## monoclinic YSr₂CsBr₈ in No. 10
r²SCAN+rVV10 results
me* (22° from [101]): 4.1 mₑ
me* (21° from [101̄]): 6.7 mₑ